First-principles data

[LDA] fcc RuH (remark: doubtful: it includes the strain energy of another functional's geometry): heat of formation = -0.02 eV atom⁻¹
[r2SCAN+D3(BJ)] tetragonal Zn2AsBr (#122): heat of formation = -0.55 eV atom⁻¹
[r2SCAN] TiRh2Pt (P4/mmm): heat of formation = -0.82 eV atom⁻¹
[r2SCAN] orthorhombic In5ZnSr6 (#65): heat of formation = -0.48 eV atom⁻¹
[PBEsol] rhombohedral CGe2Si2 (#160): heat of formation = 0.39 eV atom⁻¹
[r2SCAN] orthorhombic AlMgCa3 (#63): heat of formation = -0.13 eV atom⁻¹
[optPBE-vdW] MoCr4Al (F-43m): heat of formation = -0.05 eV atom⁻¹
[r2SCAN] tetragonal SnMnAg2S4 (#121): heat of formation = -0.52 eV atom⁻¹